Simulation summary

Calculations on cesium potassium sulfide (CsK5S6) (#38) with HSE06 (remark: doubtful: it includes the strain energy of another functional's geometry) yield a formation energy referenced to the P-62m phases of KS and CsS of 6.659 meV per atom.